Calculated properties

According to r2SCAN+rVV10, mixed-valence perovskite AuCsI$_3$ has a principal EFG component V$_{zz}$ at the Cs site of 0.22 ×10²¹ V/m², an asymmetry parameter η of the Cs EFG tensor of 0.00, a Cs NQCC (absolute value) of 0.018 MHz and a highest ν$_{NQR}$(Cs) of 0.004 MHz.